Calculated properties

r²SCAN predicts that Y<sub>6</sub>In<sub>5</sub>Ga intermetallic (Cmmm) has an Y 4d orbital occupancy per atom of 2.1, an yttrium 4d band centre (filled states only, Fermi level at zero) of -2.09 eV, an In 5s orbital occupancy per atom of 1.2, an indium 5s band centre (filled states only, Fermi level at zero) of -5.97 eV, an In 5p orbital occupancy per atom of 2.2 and an indium 5p band centre (filled states only, Fermi level at zero) of -2.31 eV.
PET-MAD-S 1.6 (machine-learned potential) predicts that MgTiCuZn intermetallic (F-43m) has a polycrystalline longitudinal sound velocity of 5.444 km s⁻¹, a polycrystalline transverse sound velocity of 2.959 km s⁻¹ and a θ<sub>D</sub> from elastic constants of 398.1 K.